Simulation summary

Janus PtSSe (space group P3m1, #156), sheet, 4 layers; PBE+D3(BJ); energy of cleavage: 0.75 J/m2
O6Sr2TaYb (space group P21/c, #14); r2SCAN; magnetization M: 0.00 Bohr magnetons per atom
K2Se3Sn (space group Cmce, #64); r2SCAN+rVV10; density ρ: 4.09 g/cm3; ΔE vs. competing phases: -9 meV atom⁻¹ [experiment: K2Se3Sn (triclinic, P-1): density 3.53 g/cm³ (single crystal, calculated from X-ray cell)]
La8Fe2As9 (space group C2/m); r2SCAN; density ρ: 6.06 g/cm3; ΔE vs. competing phases: 41 meV atom⁻¹; cohesive energy per atom: 5.02 eV/atom; density of states at the Fermi level: 0.20 per eV per atom